Calculated properties

[r2SCAN] YCoRh2B (space group #123): magnetic moment = 0.98 μB/formula unit
[r2SCAN] Na2NpMoO6 (space group #14): magnetic moment = 0.00 μB/formula unit
[r2SCAN] D03 Ta3W (space group #225): magnetic moment = 0.00 μB/formula unit
[r2SCAN] La3Pd3GeP2 (space group #194): magnetic moment = 0.00 μB/formula unit
[PBEsol] LiAgFeNi3O8 (space group #160): magnetic moment = 0.20 μB/formula unit
[LDA] CeBr3 (space group #176): magnetic moment = 1.0 μB/formula unit
[r2SCAN] Fe3Zn (space group #221): magnetic moment = 7.79 μB/formula unit
[r2SCANh] ErBiTe3 (space group #160) (remark: 4f moments left out): magnetic moment = 0.00 μB/formula unit
[r2SCAN+rVV10] SrCu2SiTe4 (space group #121): magnetic moment = 0.00 μB/formula unit
[r2SCAN] CaY2Te4 (space group #62): magnetic moment = 0.00 μB/formula unit
[PBEsol] SrAuNi4 (space group P-6m2) (remark: another spin order may be lower): magnetic moment = 1.64 μB/formula unit
[r2SCAN] Cu4CoSn2S7 (space group C2) (remark: not the ground state): magnetic moment = 3.00 μB/formula unit
[r2SCAN] CaSnF6 (space group #148): magnetic moment = 0.00 μB/formula unit
[r2SCAN+U] BaFeTeO6 (space group #149): magnetic moment = 4.00 μB/formula unit
[PBE] Ta2NbCrN4 (space group #156) (remark: another spin order may be lower): magnetic moment = 1.24 μB/formula unit
[r2SCANh] Na2MnSiSe4 (space group P-4): magnetic moment = 0.00 μB/formula unit
[r2SCAN] Na6ZnO4 (space group #186): magnetic moment = 0.00 μB/formula unit
[r2SCAN] TaNbCr3Co (space group #10) (remark: another spin order may be lower): magnetic moment = 3.38 μB/formula unit
[r2SCAN] Ni2AgCuPd2 (space group #38) (remark: doubtful; another spin order may be lower): magnetic moment = 1.89 μB/formula unit
[HISS] AlFeB2O6 (space group #148) (remark: not the ground state): magnetic moment = 5.0 μB/formula unit
[v2-sregTM] NdBiSbO4I (space group #139) (remark: another spin order may be lower): magnetic moment = 3.00 μB/formula unit
[HSE06] BiScTe3 (space group #160): magnetic moment = 0.00 μB/formula unit
[r2SCAN] fluorite-type UN2: magnetic moment = 0.00 μB/formula unit
[r2SCAN] Ta5GaGe2 (space group #140): magnetic moment = 0.00 μB/formula unit
[r2SCAN+U+rVV10] YFeAsO6 (space group #131): magnetic moment = 0.00 μB/formula unit
[LDA] MnRu2Sb (space group #225) (remark: other calculations of this phase find no net moment): magnetic moment = 4.01 μB/formula unit
[r2SCAN] Ca2In3Sn3 (space group #166): magnetic moment = 0.00 μB/formula unit
[PBE+D3(BJ)] TaVS2Se2 (space group #156) (remark: another spin order may be lower): magnetic moment = 0.90 μB/formula unit
[r2SCAN] Fe4CoAl4Ge (space group P4/m): magnetic moment = 0.00 μB/formula unit
[r2SCAN+rVV10] Zn4O3S (space group I-42m): magnetic moment = 0.00 μB/formula unit
[r2SCAN+U+rVV10] PbMoBr6 (space group #12): magnetic moment = 0.00 μB/formula unit
[rev-vdW-DF2] orthorhombic CuFe2S3 (remark: in its own antiferromagnetic order): magnetic moment = 0.00 μB/formula unit